[r²SCAN + SOC] CaPb2UO6 [P21/c, no. 14]: undoped Seebeck coefficient with scattering by density of states (900 K) = 952 μV/K
[r2SCAN] Sr2Ca6Au [Fm-3m, no. 225]: plasma frequency = 3.24 eV, rms Fermi velocity = 4.68 ×10⁵ m/s, resistivity times mean free path = 23.6 ×10⁻¹⁶ Ω m², spin polarisation of current = 6 %
[r2SCAN] MgPtAuZn [I-4m2]: quadrupole coupling size (Zn) = 4.97 MHz, highest NQR line (Zn) = 1.49 MHz
[r²SCAN on a learned potential's paths] TaSbO4 [Pnna, no. 52], V_{Sb} migration, ion charge: 3, path: the easiest: migration barrier = 1.75 eV
[r2SCAN] Pt6Cu2Al [P42/mnm, no. 136]: unscreened plasma energy of free electrons = 4.08 eV, least unscreened plasma energy over polarisations = 3.97 eV, plasmonic quality −ε1/ε2 at 633 nm = 0.63, sunlight absorbed by an opaque piece = 30 %, daylight through a 10 nm film = 21 %, width of hyperbolic range = 0.00 eV
[r2SCAN] BaCu2S2 [I41/amd, no. 141], (105) surface: surface energy = 0.44 J/m²
[r2SCAN] Sc3Pt2Zn9 [Immm, no. 71]: mean Bader basin volume (Sc) = 12.0 Å³, mean Bader basin volume (Pt) = 23.2 Å³, mean Bader basin volume (Zn) = 15.8 Å³
[r²SCAN+U] Ca5FeO6 [C2/m]: computed least direct gap = 2.96 eV
[r2SCAN] TaV4W5 [P4/mmm, no. 123]: states at the Fermi level per eV per atom of its element (Ta 5d) = 0.47, states at the Fermi level per eV per atom of its element (V 3d) = 0.82, states at the Fermi level per eV per atom of its element (W 5d) = 0.62
[r²SCAN+rVV10] cubic perovskite TlMnCl3 [Pm-3m]: bulk modulus = 42 GPa
[HSE06] CdAlAsSe [R3m, no. 160], substitutional iron impurity at the aluminum site: transition level above valence band (0/-1) = 0.89 eV, transition level below conduction band (0/-1) = 1.11 eV
[r²SCAN+rVV10] C2H8CaN8O6 [C2/c, no. 15]: mean Bader basin volume (Ca) = 11.7 Å³, mean Bader basin volume (C) = 7.6 Å³, mean Bader basin volume (O) = 16.5 Å³, mean Bader basin volume (N) = 11.2 Å³, mean Bader basin volume (H) = 1.9 Å³
[r²SCAN+rVV10 shifted to the HSE06 gap] Fr2Cu2TiTe4 [C222, no. 21]: computed onset above band gap = 0.46 eV, onset of direct absorption at 10 per μm = 2.39 eV, direct absorption at 589 nm = 2.1 per μm, efficiency of an ideal solar cell 0.5 μm thick by direct absorption = 15.6 %
[r2SCAN] CsSi(P2O7)F [P21, no. 4]: bulk modulus = 41 GPa
[HSE06 + SOC] AgIn3P2Se2 [P-4m2, no. 115], mobile holes (h⁺): Seebeck coefficient at 600 K (doping 1e+18 per cm³) = 640 μV/K, Seebeck coefficient at 600 K (doping 1e+19 per cm³) = 443 μV/K, Seebeck coefficient at 600 K (doping 1e+20 per cm³) = 257 μV/K, Seebeck coefficient at 600 K (doping 1e+21 per cm³) = 109 μV/K
[r²SCAN+rVV10] Rb6SeBr2Cl2 [C2/m, no. 12]: hole mass (at 17° from c) = 32 m_e
[r2SCAN] Ag6ZrF12 [R-3]: field gradient Vzz (Ag) = 2.62 ×10²¹ V/m², field gradient's asymmetry (Ag) = 0.42, field gradient Vzz (Zr) = 2.29 ×10²¹ V/m², field gradient's asymmetry (Zr) = 0.00, quadrupole coupling size (Zr) = 9.74 MHz, highest NQR line (Zr) = 2.92 MHz
[mBJ] HfV2WO10 [P4, no. 75]: reflectance at 589 nm = 17.18 %, refractive index at 589 nm = 2.415, extinction coefficient at 589 nm = 0.034, refractive index at 193 nm = 1.748, extinction coefficient at 193 nm = 1.089
[r2SCAN] chalcopyrite CaGeN2: percent change of axes for 1 percent of volume (a) = 0.08, percent change of axes for 1 percent of volume (c) = 0.85
[SevenNet-0 (machine-learned potential)] AuSnAs [P3m1, no. 156]: energy of formation = -0.07 eV per atom
[r2SCAN] La3BC2Br2 [Pnma, no. 62]: interband ε2 (3 eV) = 3.9, interband ε2 (5 eV) = 5.2
[r2SCAN] Nb3VMn4 [P4/mmm, no. 123]: energy of formation = -0.01 eV per atom
[r²SCAN+D3(BJ)] C7H8N4S [P21], at 1 GPa: computed smallest direct gap = 2.862 eV
[r2SCAN] Y2CuZn3Al4 [P-4m2, no. 115]: permittivity at 633 nm (ε1) = 3.1, permittivity at 633 nm (ε2) = 21
[r2SCAN] Ba2Nb2O7 [Cmc21, no. 36] (remark: signs depend on the cell's orientation): ions' part of the Pockels coefficient (r51) = -40.5 pm/V, ions' part of the Pockels coefficient (r33) = -14.7 pm/V, ions' part of the Pockels coefficient (r13) = -6.09 pm/V, ions' part of the Pockels coefficient (r23) = -3.62 pm/V, ions' part of the Pockels coefficient (r42) = -1.18 pm/V
[r2SCAN] BaCuZn2 [R3m, no. 160]: bulk modulus = 48 GPa
[r2SCAN] NASICON-type silver zirconium phosphate: highest phonon frequency = 1240 cm-1, highest longitudinal phonon frequency at gamma = 1240 cm-1, mean phonon frequency = 467 cm-1, Debye temperature of the mean phonon frequency = 896 K, widest phonon gap = 339 cm-1, zero point energy = 86.9 meV/atom
[r2SCAN] MgZn2GaN3 [R3m]: density = 5.41 g/cm³, energy above competing phases = 30 meV/atom, cohesive energy = 3.53 eV/atom
[HSE06] AcSF [P4/nmm, no. 129], sulfur monovacancy (remark: further charges may be stable): transition level above valence band (+2/+1) = 2.53 eV, transition level below conduction band (+2/+1) = 0.39 eV
[r2SCAN] HoAu [Pm-3m], (111) surface, ending in Au over Ho and, on the other side, ending in Ho over Au: mean surface energy = 1.20 J/m², mean tensile surface stress averaged over directions = 1.6 N/m
[r2SCAN] TiReC2 [P63/mmc, no. 194], interstitial hydrogen atom (remark: in a cell of 24 atoms): binding energy of one added H atom = -2.12 eV, volume that one added H atom takes up = 3.7 Å³
[HSE06 + SOC] stannite CZSiS [I-42m, no. 121], mobile holes (h⁺): Seebeck coefficient at 300 K (doping 1e+18 per cm³) = 553 μV/K, Seebeck coefficient at 300 K (doping 1e+19 per cm³) = 356 μV/K, Seebeck coefficient at 300 K (doping 1e+20 per cm³) = 175 μV/K, Seebeck coefficient at 300 K (doping 1e+21 per cm³) = 80 μV/K